First-principles data

Calculations on α-SnSe in Pnma (+6.75% shear strain between [010] and [100]) with optB88-vdW yield a lowest optical phonon at the zone centre (negative if imaginary) of 25.00 cm⁻¹.

Calculations on PdPtFeTa in I-4m2, no. 119 (biaxial ε_∥ = -2%, (001) plane) with r²SCAN yield a lowest optical phonon at the zone centre (negative if imaginary) of 121.8 cm⁻¹.